DFT results

compound	space group	system	theory	remark	result
monoclinic As1 O4 Sb1	P21/m, #11	Si substituting for As, growth conditions most conducive to defect formation	r²SCAN+rVV10 with HSE06 band edges	further charges may be stable	formation energy with the Fermi level at midgap 0.28 eV
tetragonal La1 Ni1 Pd1 Si2	I-4m2, #119	-	r2SCAN meta-GGA	-	cell volume per atom 17.3 Å3/atom
trigonal Mn2 O6 Pt1	P321, #150	-	r²SCAN+U	-	CBM effective mass 1.90 m0
rhombohedral Ag2 Hf1 Zn9	R-3m, #166	-	r2SCAN meta-GGA	-	elastic modulus c11 163 GPa; elastic modulus c12 95.2 GPa; elastic modulus c13 59.9 GPa; elastic modulus c33 184 GPa; elastic modulus c44 32.8 GPa; elastic modulus c14 11.9 GPa
tetragonal Nb1 Ru5 Sc4	P4/mmm, #123	-	r2SCAN meta-GGA	-	plasma energy ħω_p 5.8 eV; rms Fermi velocity √⟨v_F²⟩ 0.65 ×10⁶ m/s; ħω_ln 19 meV; Allen–Dynes root-mean-square phonon frequency ω_2 22 meV; λ⟨ω²⟩ 110 meV²; energy below which phonons contribute 50% of the EPC constant λ 19 meV
tetragonal Al1 Tc1	P4/mmm, #123	-	r2SCAN meta-GGA	-	largest local moment 0.64 μB; net magnetization 0.00 T; absolute DOS spin polarization at E_F 0.00 %; FM stabilisation energy against the most favourable competing order -16 meV per magnetic atom
La2Zn15Al2	R-3m	-	r2SCAN meta-GGA	-	(ρλ)_max (worst transport axis) 25.1 ×10⁻¹⁶ Ω m²
R-3m PdCoO2(01-12) on P63/mmc Cd(10-10)	-	-	r²SCAN+rVV10	-	work of separation W_sep 1.42 J m⁻²; d_min (film–substrate) 2.32 Å; contact potential across the interface 1.19 eV